## K2Pb2O3 [I213]
HSE06 with spin-orbit coupling results
fraction of the CBM spin texture along a single axis (HSE06): 33 %
spin splitting at the bottom of the conduction band with the HSE06 hybrid functional: 88 meV
HSE06 band-gap energy (SOC included): 1.75 eV
HSE06 VB-edge uniaxial spin fraction: 33 %
spin splitting at the top of the valence band with the HSE06 hybrid functional: 1 meV
CBM Rashba splitting coefficient calculated with HSE06: 0.99 eV Å

## SrCaZnBiAs [Cmc21]
HSE06 with spin-orbit coupling results
fraction of the CBM spin texture along a single axis (HSE06): 100 %
spin splitting at the bottom of the conduction band with the HSE06 hybrid functional: 105 meV
HSE06 band-gap energy (SOC included): 0.19 eV
HSE06 VB-edge uniaxial spin fraction: 99 %
spin splitting at the top of the valence band with the HSE06 hybrid functional: 76 meV
CBM Rashba splitting coefficient calculated with HSE06: 2.31 eV Å

## HgSbF3 [#160]
HSE06 with spin-orbit coupling results
fraction of the CBM spin texture along a single axis (HSE06): 100 %
spin splitting at the bottom of the conduction band with the HSE06 hybrid functional: 54 meV
HSE06 band-gap energy (SOC included): 3.39 eV
spin splitting at the top of the valence band with the HSE06 hybrid functional: 0.000 meV
CBM Rashba splitting coefficient calculated with HSE06: 0.62 eV Å
Rashba parameter at the valence band maximum (HSE06): 0.01 eV Å

## Ag2SnTeI2 [#160]
HSE06 with spin-orbit coupling results
fraction of the CBM spin texture along a single axis (HSE06): 50 %
spin splitting at the bottom of the conduction band with the HSE06 hybrid functional: 59 meV
HSE06 band-gap energy (SOC included): 1.18 eV
spin splitting at the top of the valence band with the HSE06 hybrid functional: 208 meV
CBM Rashba splitting coefficient calculated with HSE06: 1.07 eV Å
overall weight of one spin axis in the CB-edge spin texture with the HSE06 hybrid functional: 50 %